crystal	symmetry	case	method	result
C2H7NO2S	P21/c	-	r2SCAN+rVV10	minimum hydrogen–nitrogen bond distance d$_{min}$ 1.02 Å; minimum carbon–hydrogen bond distance d$_{min}$ 1.09 Å; minimum oxygen–sulfur bond distance d$_{min}$ 1.44 Å
Li$_2$(BF$_4$)F	I4$_1$/amd, tetragonal	negative charge carriers (e⁻)	HSE06 + SOC	peak τ-scaled power factor σS²/τ at 300 K 3.6 ×10¹⁰ W/(m K² s); peak τ-scaled power factor σS²/τ at 600 K 9.8 ×10¹⁰ W/(m K² s); peak τ-scaled power factor σS²/τ at 900 K 18 ×10¹⁰ W/(m K² s)